Simulation summary

Crystal; Space group; Case; Theory; Remark; Result
TiCu4As2P2; #156; -; r2SCAN+rVV10; -; "density 6.05 g/cm³; energy above competing phases 42 meV/atom; cohesive energy 4.15 eV/atom; states at Fermi level 0.30 per eV per atom"
C17H17ClIN3O; Cc; -; r2SCAN+rVV10 shifted to the HSE06 gap; -; "onset of direct absorption at 1 per μm 3.63 eV; calculated onset above band gap 0.02 eV; onset of direct absorption at 10 per μm 4.61 eV; direct absorption at 589 nm 0.00 per μm; efficiency of an ideal solar cell 0.5 μm thick by direct absorption 0.6 %"
C18H26N4O12Zn; #2; -; r2SCAN+SOC; -; "valence spin splitting 0.00 meV; valence spin splitting coefficient α 0.00 eV Å; conduction spin splitting 0.00 meV; conduction spin splitting coefficient α 0.00 eV Å"
TaHfSe4; P2/m; -; DFT-r2SCAN; -; density of states within about 0.4 eV of the Fermi level 0.366 states/eV per atom
CoNi; #129; -; DFT-r2SCAN; -; "nearest neighbours (Co–Co) 2.46 Å; nearest neighbours (Co–Ni) 2.46 Å"
Rb2OsO3; #176; -; r2SCAN+rVV10; -; "energy above hull 64 meV/atom; cohesive energy 4.56 eV/atom; density 4.82 g/cm³; formation energy with spin-orbit coupling -1.414 eV/atom"
SbOF; #62; -; r2SCAN+rVV10; -; "energy above hull 57 meV/atom; cohesive energy 4.06 eV/atom; density 6.03 g/cm³; formation energy with spin-orbit coupling -1.873 eV/atom"
GeNb3S6; #193; -; DFT-r2SCAN; -; states at the Fermi level 0.29 per eV per atom
Ba6PtCu; R-3; -; DFT-r2SCAN; -; "elastic constant (C11) 22.4 GPa; elastic constant (C12) 6.9 GPa; elastic constant (C13) 7.0 GPa; elastic constant (C33) 27.4 GPa; elastic constant (C44) 6.5 GPa; elastic constant (C14) -1.5 GPa"
Y2Fe2CSi2; #12; at 1.5 gigapascals; DFT-PBEsol; without LO-TO splitting; highest zone-center phonon frequency 885 cm⁻¹
Ca2TiSn2O8; C2/m; -; DFT-r2SCAN; -; distance to the next valence band 0.00 eV
Sr2MnSnCl8; #10; -; r2SCAN+U+rVV10 shifted to the HSE06 gap; -; "onset of direct absorption at 1 per μm 4.31 eV; calculated onset above band gap 0.23 eV; onset of direct absorption at 10 per μm 4.51 eV; direct absorption at 589 nm 0.00 per μm; efficiency of an ideal solar cell 0.5 μm thick by direct absorption 0.0 %"